According to r2SCAN, Sc5VN6 (C2/m) has a C44 of 149 GPa, a C55 of 141 GPa, a C66 of 156 GPa, a C15 of 29.3 GPa, a C25 of -24.5 GPa and a C35 of 13.4 GPa.

At the r2SCAN level, SrAlGeH (P3m1) shows a C11 of 144 GPa, a C12 of 36.2 GPa, a C13 of 20.7 GPa, a C33 of 71.9 GPa, a C44 of 41.9 GPa and a C14 of -15.2 GPa.

According to r2SCAN, Gd2TiO5 (P21/c) has a C46 of 2.4 GPa.

According to r2SCAN, La2W3Si4 (P21/c) has a C11 of 249 GPa, a C12 of 96.3 GPa, a C13 of 87.1 GPa, a C22 of 253 GPa, a C23 of 88.8 GPa and a C33 of 274 GPa.